Simulation summary

PBE0 gives Zr_Ga–C_O in beta-Ga2O3 an E(+/-) - E_VBM of 3.64 eV.
HSE predicts that a Vac_Li center in Li4SrP2 (space group R-3m) (site 6c at 0 0 0.43) has an E(0/-) - E_VBM of 0.04 eV and an E_CBM - E(0/-) of 1.61 eV.
DD-RSH-CAM gives a Be_Al center in rhombohedral Al4C3 (space group R-3m) (site 6c at 0 0 0.29) an E(0/-) - E_VBM of 0.09 eV and an E_CBM - E(0/-) of 2.22 eV.
HSE gives a Vac_S center in CaCu2S2 (space group P-3m1) (remark: further charges may be stable) an E(2+/0) - E_VBM of 0.45 eV, an E_CBM - E(2+/0) of 1.97 eV, an E(0/-) - E_VBM of 2.33 eV and an E_CBM - E(0/-) of 0.09 eV.
HSE predicts that C on O's site next to interstitial H in bixbyite In2O3 (space group Ia-3) has an E(+/-) - E_VBM of 2.46 eV and an E_CBM - E(+/-) of 0.14 eV.
r²SCAN gives Vac_O–Ge_Y in cubic Y2O3 an E(3+/+) - E_VBM of 1.91 eV, an E(+/-) - E_VBM of 3.55 eV, an E(-/2-) - E_VBM of 3.82 eV and an E(2-/3-) - E_VBM of 4.29 eV.
r2SCAN+rVV10 with HSE06 band edges predicts that a Vac_Te center in BaTe (space group P63/mmc) (remark: further charges may be stable) has an E(2+/+) - E_VBM of 0.92 eV, an E_CBM - E(2+/+) of 1.09 eV, an E(+/0) - E_VBM of 1.88 eV and an E_CBM - E(+/0) of 0.13 eV.
HSE predicts that Cl on O's site in InGa7O12 (space group P-1) (site 2i at 0.06 0.27 0.04) has an E(+/0) - E_VBM of 3.91 eV and an E_CBM - E(+/0) of 0.03 eV.